Calculations on MgZnPt6 in Fm-3m with BEEF-vdW yield a unit-cell volume of 501.1 Å³ and a number of formula units Z of 4.
Calculations on GeNiTi in No. 189 with PBEsol yield a unit-cell volume (9 atoms) of 121.5 Å³.
With vdW-DF3-opt1, we obtain for O6SSrTe in No. 146 a unit-cell volume (hexagonal axes) of 564.1 Å³, a number of formula units Z of 3 and a volume per atom of 20.89 Å³.
Calculations on InKMo2O8 in No. 164 with r2SCAN yield a unit-cell volume of 212.9 Å³, a number of formula units Z of 1 and a volume per atom of 17.74 Å³.
Calculations on BiGaSe3 in No. 11 with PBEsol yield a unit-cell volume (10 atoms) of 299.9 Å³ and a volume per atom of 29.99 Å³.
With r2SCAN+rVV10, we obtain for ILaRh in No. 164 a unit-cell volume (6 atoms) of 188.7 Å³.
Calculations on NNi2Si2Sr in No. 69 with r2SCAN yield a unit-cell volume of 347.0 Å³ and a number of atoms in the cell of 24.
With r2SCAN+D3(BJ), we obtain for GeSe8SiSn2 in No. 2 a unit-cell volume of 291.7 Å³ and a number of formula units Z of 1.